Calculated properties

When alpha-nickel(II) sulfide is calculated with PBE0, the spin moment at the Ni site is 1.48 μ_B. In the lab, it shows an ordered moment of 1.7 μB (NiAs type, for Ni, low-temperature phase, approximate).